First-principles data

Calculations on SnO(001) on top of PbTe(110) with r2SCAN+rVV10 yield a separation work of 0.33 J m-2 and a shortest distance across the interface of 3.43 angstrom.
With HSE06 hybrid DFT, we obtain for IrLiNa2Cl6 [R3] a calculated VBM–CBM gap of 3.87 eV.
With r2SCAN meta-GGA, we obtain for Ni8Sb11Te5 [R3] an incompressibility of 91 GPa.
With r2SCAN meta-GGA, we obtain for Ga8Mg3La3 [Immm] an imaginary dielectric function ε_2 (interband only) at 0.5 eV of 57, an imaginary dielectric function ε_2 (interband only) at 0.75 eV of 45, an imaginary dielectric function ε_2 (interband only) at 1 eV of 42, an imaginary dielectric function ε_2 (interband only) at 1.25 eV of 42, an imaginary dielectric function ε_2 (interband only) at 1.5 eV of 34 and an imaginary dielectric function ε_2 (interband only) at 2 eV of 29.